First-principles data

Rb2MoS4 in Pnma, at 300 K; r2SCAN+rVV10; frequency below which heat is carried in 100 nm grains (50%) 30 cm-1; frequency below which heat is carried in 100 nm grains (90%) 65 cm-1